Computed values

NaY(PO4)F in C2/m, Na vacancy; DD-RSH-CAM (remark: further charges may be stable); E(-/0) - E_VBM: 2.41 eV; E_CBM - E(-/0): 7.57 eV
tetragonal MgAl₂SiN₄ in No. 121, C on the N site; r²SCAN with HSE06 band edges; E(+/2+) - E_VBM: 0.36 eV; E_CBM - E(+/2+): 4.12 eV; E(0/+) - E_VBM: 0.85 eV; E_CBM - E(0/+): 3.63 eV; E(-/0) - E_VBM: 2.52 eV; E_CBM - E(-/0): 1.96 eV
Sm3Au3Bi4 in I-43d, C on Bi's site; r²SCAN+rVV10 with HSE06 band edges (remark: 4f levels left out); E(0/+) - E_VBM: 0.19 eV; E_CBM - E(0/+): 0.58 eV; E(-/0) - E_VBM: 0.20 eV; E_CBM - E(-/0): 0.57 eV
orthorhombic IrS₂ in No. 62, Br on the S site, 4c site (0.49, 0.25, 0.72); HSE06 hybrid DFT (remark: further charges may be stable); E(0/+) - E_VBM: 1.08 eV; E_CBM - E(0/+): 0.06 eV